DFT results

| crystal | symmetry | case | theory | superconducting temperature by anisotropic Eliashberg theory in r2SCAN, with any correction for spin-orbit coupling [K] |
|---|---|---|---|---|
| Zr3Cu4Ga4 | Immm | - | anisotropic Eliashberg theory in r2SCAN | 0.0 |
| tetragonal VTc$_{4}$Si$_{3}$ | I4/mcm, #140 | spin-orbit: if heavy | anisotropic Eliashberg theory in r2SCAN | 19.2 |